AgCu₄Sn in F-43m, cubic by PBEsol => density of electronic states g(E) within roughly 0.2 eV on either side of the Fermi level 0.387 states/eV per atom
Fe₅Ni in P4/mmm, tetragonal, +1.5% [001] uniaxial strain by HISS (remark: not the ground state; doubtful: the cells may be in different spin or electronic states, so their differences needn't come from the stated change) => density of electronic states g(E) within roughly 0.2 eV on either side of the Fermi level 0.357 states/eV per atom, spin polarisation in the vicinity of the Fermi level -35.88 %, largest single-site spin moment (m_max) 3.251 μ_B, E_strain -10.50 meV per atom, uniaxial normal stress (compression negative) 0.873 GPa
Pd₂In₃ in P-3m1, trigonal, -2.4% biaxial strain parallel to (0001), zero out-of-plane strain by HSE06 => density of electronic states g(E) within roughly 0.2 eV on either side of the Fermi level 0.226 states/eV per atom
Eu₂AgAuAs₂ in P-6m2, hexagonal, +3% [1-100] uniaxial strain by HSE06 => density of electronic states g(E) within roughly 0.2 eV on either side of the Fermi level 0.021 states/eV per atom, spin polarisation in the vicinity of the Fermi level 52.69 %, largest single-site spin moment (m_max) 6.709 μ_B
LaCoPtSi₂ in P4/nmm, tetragonal, FM state by OFR2 => density of electronic states g(E) within roughly 0.2 eV on either side of the Fermi level 0.521 states/eV per atom, spin polarisation in the vicinity of the Fermi level 13.45 %, largest single-site spin moment (m_max) 0.544 μ_B
ZrRuZn in P-62m by WC => density of electronic states g(E) within roughly 0.2 eV on either side of the Fermi level 0.682 states/eV per atom
L12 NbCo3 in Pm-3m by N12 => density of electronic states g(E) within roughly 0.2 eV on either side of the Fermi level 1.002 states/eV per atom, Fermi velocity averaged over the Fermi surface 2.594 10⁵ m/s
Y2FeZnC in P4/mmm, +2.4% uniaxial strain along [110] by HSE06 => density of electronic states g(E) within roughly 0.2 eV on either side of the Fermi level 0.328 states/eV per atom, E_strain 3.648 meV per atom, uniaxial normal stress (compression negative) 2.801 GPa
FeCo2Ga in Fm-3m, +1.5% uniaxial strain along [111] by LDA => density of electronic states g(E) within roughly 0.2 eV on either side of the Fermi level 0.360 states/eV per atom, Fermi velocity averaged over the Fermi surface 5.008 10⁵ m/s, spin polarisation in the vicinity of the Fermi level 28.32 %, largest single-site spin moment (m_max) 2.666 μ_B
CaAu₂GaGe in I4mm, tetragonal by LDA => density of electronic states g(E) within roughly 0.2 eV on either side of the Fermi level 0.377 states/eV per atom
Nb3Au2 in I4/mmm, -1.2% biaxial strain in the (001) plane by r2SCAN+rVV10 => density of electronic states g(E) within roughly 0.2 eV on either side of the Fermi level 0.660 states/eV per atom
Li7Cu in Pmmm by HSE06 (remark: doubtful: the k-mesh, or the interpolation on it, may be too coarse) => density of electronic states g(E) within roughly 0.2 eV on either side of the Fermi level 0.344 states/eV per atom
Ba₂AuCuAs₂ in P-6m2, hexagonal, 2 GPa by PBEsol => density of electronic states g(E) within roughly 0.2 eV on either side of the Fermi level 0.133 states/eV per atom
(0001)-oriented Fe₆Co surface in R-3m, rhombohedral, slab thickness = 17.0 Å by r2SCAN => density of electronic states g(E) within roughly 0.2 eV on either side of the Fermi level 0.586 states/eV per atom, spin polarisation in the vicinity of the Fermi level -52.87 %, largest single-site spin moment (m_max) 3.033 μ_B
TiV₂Mo in F-43m, cubic by MS0 => density of electronic states g(E) within roughly 0.2 eV on either side of the Fermi level 1.771 states/eV per atom, Fermi velocity averaged over the Fermi surface 3.571 10⁵ m/s
(11-20)-oriented PtNi₃Cu₂Al₄ surface in P3m1, trigonal, slab thickness = 4.0 Å by LDA => density of electronic states g(E) within roughly 0.2 eV on either side of the Fermi level 0.575 states/eV per atom
Ni₄Co₂AuIn₃ in Pm, monoclinic, biaxially strained by +0.75% in the (001) plane by r2SCAN => density of electronic states g(E) within roughly 0.2 eV on either side of the Fermi level 0.596 states/eV per atom, spin polarisation in the vicinity of the Fermi level -26.33 %, largest single-site spin moment (m_max) 2.087 μ_B
Nb₇Mo in P4/mmm, tetragonal, +1.5% biaxial strain parallel to (110), zero out-of-plane strain by HSE06 => density of electronic states g(E) within roughly 0.2 eV on either side of the Fermi level 1.037 states/eV per atom, avg. in-plane stress (+ = tension) 5.611 GPa
TiNi2 in Immm by PBEsol+SOC => density of electronic states g(E) within roughly 0.2 eV on either side of the Fermi level 0.672 states/eV per atom
Ti4Ru3Al in Pmmm by rMS-RPBEl => density of electronic states g(E) within roughly 0.2 eV on either side of the Fermi level 0.450 states/eV per atom
La₂Cu₂AlGa₅ in Amm2, orthorhombic, ε = +2.4% along [001], all other strain components zero by HSE06 => density of electronic states g(E) within roughly 0.2 eV on either side of the Fermi level 0.276 states/eV per atom, E_strain 4.000 meV per atom, uniaxial normal stress (compression negative) 2.616 GPa
(11-20)-oriented RhCoNiAl₃ surface in P3m1, trigonal, slab thickness = 6.1 Å by HSE06 => density of electronic states g(E) within roughly 0.2 eV on either side of the Fermi level 0.323 states/eV per atom, spin polarisation in the vicinity of the Fermi level 5.58 %, largest single-site spin moment (m_max) 1.677 μ_B
Ca₅Mg₄Al in P4/mmm, tetragonal by rev-vdW-DF2 => density of electronic states g(E) within roughly 0.2 eV on either side of the Fermi level 0.697 states/eV per atom
(010)-oriented CuClI surface in P-1, triclinic, slab thickness = 11.7 Å by LDA => density of electronic states g(E) within roughly 0.2 eV on either side of the Fermi level 1.149 states/eV per atom